compound  symmetry  system  theory  calculated Eg (LDA) [eV]  measured
wadsleyite (magnesium orthosilicate)  Imma  compare: structure  DFT (LDA)  4.91  Mg2SiO4 (forsterite, Pnma): band gap 8.7 eV (300 K, normal-incidence specular reflectance)